Within DFT (r2SCAN), CaTiSiO5 [C2/c] is found to have a stiffness coefficient c<sub>46</sub> of 25.4 GPa.

Within r2SCAN+rVV10, La<sub>4</sub>RhTe<sub>2</sub>Se [P2/m] is found to have a stiffness coefficient c<sub>46</sub> of 13.8 GPa.